Simulation summary

spinel cadmium selenochromite (space group Fd-3m, cubic); r2SCAN meta-GGA; volume of the unit cell 1263 Å³; number of formula units Z 8; volume per atom 22.56 Å³
Ga4N3P (space group R3m); DFT (PBEsol); volume of the unit cell (hexagonal axes) 319.1 Å³; number of atoms in the cell 24
AgTi2 (space group I4/mmm, tetragonal); optB88-vdW; volume of the unit cell 102.6 Å³; number of atoms in the cell 6
rhombohedral tetracesium lead hexabromide; vdW-DF2; volume of the unit cell (hexagonal axes, 66 atoms) 3024 Å³
GaVSe4 (space group C2); DFT (PBEsol); volume of the unit cell (12 atoms) 301.2 Å³
HgS4SnZn2 (space group P-42m, tetragonal); r²SCAN+SOC; volume of the unit cell 192.8 Å³; number of atoms in the cell 8
TiTaMo (space group Cmcm); r2SCAN meta-GGA; volume of the unit cell (12 atoms) 200.8 Å³
CdS3SeZn3 (space group P3m1, trigonal); optB88-vdW; volume of the unit cell 180.7 Å³; number of atoms in the cell 8; volume per atom 22.59 Å³
Hf2N8TeTi6 (space group Cmmm, orthorhombic); r2SCAN meta-GGA; volume of the unit cell (Z = 2) 451.2 Å³
Sn2W (space group Fddd, orthorhombic); SevenNet-0 (machine-learned potential); volume of the unit cell 1028 Å³; number of formula units Z 16; volume per atom 21.41 Å³
SrBi3O4Br3 (space group I4mm); rev-vdW-DF2; volume of the unit cell 458.3 Å³; number of atoms in the cell 22
FeGdGeO5 (space group Pbam, orthorhombic); r²SCAN+U; volume of the unit cell 366.7 Å³; number of atoms in the cell 32; volume per atom 11.46 Å³